Simulation summary

According to MACE-MPA-0 (machine-learned potential), a neutral vacancy on the silicon sublattice in CaSiF6 (calcium silicofluoride) [R-3] (32-atom cell, from the pure elements) has a defect formation energy of 19.63 eV. At the r²SCAN level, In2Sn [I4/mmm] shows a states at the Fermi level of 0.47 per eV per atom. At the PBEsol level, a neutral Zn vacancy (next to 1 Au, 1 Sr and 12 Zn) in SrAuZn11 [P-1] (26-atom cell, from the pure elements) (remark: doubtful) shows a defect formation energy of 0.91 eV. At the PBEsol+U level, Gd2CN2O2 [P-3m1] (+0.75% biaxial strain in the (0001) plane) shows a largest spin moment on one atom of 6.850 μB. At the r²SCAN level, Sc2ZrN3 [Immm] shows a colour CIELAB (L*) of 37, a colour CIELAB (a*) of 54, a colour CIELAB (b*) of -21 and a colour CIELAB (C*) of 58. According to r²SCAN, Hf4Ir3Pd [Pm] has a unscreened plasma energy of free electrons of 3.33 eV, a least unscreened plasma energy over polarisations of 3.14 eV, a lowest plasmon of 13.70 eV, a sunlight absorbed by an opaque piece of 47 %, a daylight through a 10 nm film of 27 % and a width of hyperbolic range of 0.00 eV. At the HSE06 level, K3TeCl [P21/m] shows a calculated band gap of 2.31 eV. At the r²SCAN+rVV10 level, Fd-3m Ti2C(100) grown on Pm-3m BaZrO3(100) (remark: this method failed a lab check: work of separation) shows a work of separation of 2.73 J/m². According to r²SCAN, FeRhAs [P21/m] has a states at the Fermi level per eV per atom of its element (Fe 3d) of 0.33, a states at the Fermi level per eV per atom of its element (Rh 4d) of 0.23, a states at the Fermi level per eV per atom of its element (As 4s) of 0.019 and a states at the Fermi level per eV per atom of its element (As 4p) of 0.13. According to rSCAN, FeNiPt6 [I4/mmm] has a net moment of 0.82 μB/atom. According to r²SCAN+rVV10, CuCoCr2Te6 [Cm] (remark: the magnetic order is undecided) has a net moment of 0.00 μB/atom. According to r²SCAN, CuPt-ordered Ga2AsP [R3m] (remark: signs depend on the cell's orientation) has a Pockels coefficient (r33) of -2.02 pm/V, a Pockels coefficient (r22) of 1.43 pm/V, a Pockels coefficient (r13) of 1.03 pm/V and a Pockels coefficient (r51) of 1.02 pm/V. According to r²SCAN+rVV10, ZnMnIn4S8 [Cm] has a bulk modulus of 46 GPa. According to HSE06, Gd2B [R-3m] (remark: without LO-TO splitting) has a top optical phonon of 359 cm-1. At the r²SCAN+rVV10 level, Zn4MnSe5 [I-4] shows a quadrupole coupling size (Mn) of 1.18 MHz and a highest NQR line (Mn) of 0.355 MHz. At the r²SCAN level, Ca3MgGa3 [Cmcm] shows an interband ε2 (3 eV) of 6.6 and an interband ε2 (5 eV) of 5.1. At the r²SCAN+rVV10 level, PaHSeBr [R3m] shows an elastic constant (C11) of 120 GPa, an elastic constant (C12) of 38.3 GPa, an elastic constant (C13) of 8.5 GPa, an elastic constant (C33) of 37.7 GPa, an elastic constant (C44) of 9.1 GPa and an elastic constant (C14) of 2.6 GPa. At the mBJ level, Sb6MoO12 [R-3] shows a calculated smallest direct gap of 2.614 eV. At the r²SCAN+rVV10 level, Cs3Sc2NpSe6 [C2/m] shows a hole mass (along b) of 2.7 m_e, a hole mass (at 8° from the normal to the bc plane) of 7.5 m_e and a hole mass (at 8° from c) of 24 m_e. According to PBEsol, Cr2Pd2AgAu3 [Fmmm] has a volume of 15.6 Å³/atom. According to HSE06 with spin–orbit coupling, holes in the valence band of Sr2ScNbO6 [P21/c] has a Seebeck coefficient at 300 K (doping 1e+18 per cm³) of 782 μV/K, a Seebeck coefficient at 300 K (doping 1e+19 per cm³) of 584 μV/K, a Seebeck coefficient at 300 K (doping 1e+20 per cm³) of 386 μV/K and a Seebeck coefficient at 300 K (doping 1e+21 per cm³) of 195 μV/K. According to r²SCAN, Zr4Zn2O [C2/m] has a rms displacement along one axis at 298 K (Zr) of 0.075 Å, a rms displacement along one axis at 298 K (Zn) of 0.091 Å and a rms displacement along one axis at 298 K (O) of 0.075 Å. According to r²SCAN+rVV10, P6/mmm YSi2(11-20) grown on P63mc PbI2(0001) [4H polytype] (remark: this method failed a lab check: work of separation) has a work of separation of 0.343 J/m². At the r²SCAN+U level, Li4Ni3Co3O12 [P-1] shows an energy above hull of 63 meV/atom and a density of 4.81 g/cm³.